Simulation summary

| Formula | Space group | System | Functional | Result |
|---|---|---|---|---|
| MgLu3Y2 | P4/mmm, No. 123 | - | SevenNet-l3i5 (machine-learned potential) | lowest optical phonon frequency at Γ (imaginary shown as negative) 38.89 cm^-1 |
| Mg2Pb2SnS5 | R3m, No. 160 | uniaxial strain ε = +1.2% along [0001] | MACE-MPA-0 (machine-learned potential) | lowest optical phonon frequency at Γ (imaginary shown as negative) 29.16 cm^-1 |
| ZrPtPdZn | Imm2, No. 44 | - | PET-OMat-S (machine-learned potential) | lowest optical phonon frequency at Γ (imaginary shown as negative) 71.27 cm^-1 |
| Cu2NiPt | P4/mmm, No. 123 | lattice fixed to that of Cu2NiCo | r2SCAN meta-GGA | lowest optical phonon frequency at Γ (imaginary shown as negative) 148.0 cm^-1 |
| ScNi4In | Cmmm | - | HSE03 | lowest optical phonon frequency at Γ (imaginary shown as negative) 10.69 cm^-1 |
| Li2CdSiSe2Te2 | C2 | - | DFT (PBEsol) | lowest optical phonon frequency at Γ (imaginary shown as negative) 45.03 cm^-1; mean high-frequency relative permittivity 6.862; orientationally averaged refractive index in the long-wavelength limit 2.620 |
| wurtzite InP | P63mc | -2.4% uniaxial strain along [11-20] | DFT (PBEsol) | lowest optical phonon frequency at Γ (imaginary shown as negative) 48.80 cm^-1 |
| WO3 | Pbcn | at 12 GPa | r2SCAN meta-GGA | lowest optical phonon frequency at Γ (imaginary shown as negative) -119.3 cm^-1 |
| Ti5Ge | Cmmm | - | PET-OMAD-S (machine-learned potential) | lowest optical phonon frequency at Γ (imaginary shown as negative) 154.7 cm^-1 |
| AgSeO3 | P21/m, No. 11 | lattice fixed to that of AgTeO3 | DFT (PBEsol) | lowest optical phonon frequency at Γ (imaginary shown as negative) -262.1 cm^-1 |
| TiNiGe | P4/nmm, No. 129 | - | MACE-MPA-0 (machine-learned potential) | lowest optical phonon frequency at Γ (imaginary shown as negative) 115.5 cm^-1 |
| BaCa2P2 | P-3m1, No. 164 | uniaxial ε_[11-20] = +3%, ε_⊥ = 0 | DFT (PBEsol) | lowest optical phonon frequency at Γ (imaginary shown as negative) 74.70 cm^-1; mean high-frequency relative permittivity 7.021; orientationally averaged refractive index in the long-wavelength limit 2.650 |
| rock-salt ScN | Fm-3m | -1.5% biaxial strain in the (110) plane | DFT (PBEsol) | lowest optical phonon frequency at Γ (imaginary shown as negative) 303.8 cm^-1 |
| GaAl2As3 | P3m1, No. 156 | +1% biaxial strain parallel to (10-10) | DFT (PBEsol) | lowest optical phonon frequency at Γ (imaginary shown as negative) 60.50 cm^-1; directionally averaged lattice thermal conductivity κ_L at 300 K 36.70 W/m·K; lattice thermal conductivity perpendicular to the c axis at 300 K 39.77 W/m·K; lattice thermal conductivity κ_L along c at 300 K 30.55 W/m·K; lattice thermal conductivity (κ_xx + κ_yy + κ_zz)/3 at 300 K with one isotope per element 37.03 W/m·K |
| MgAcSnBr | R-3m | - | r2SCAN+D3(BJ) | lowest optical phonon frequency at Γ (imaginary shown as negative) 35.50 cm^-1 |
| Co3PtNi2 | P3m1, No. 156 | - | DFT (PBEsol) | lowest optical phonon frequency at Γ (imaginary shown as negative) 65.58 cm^-1 |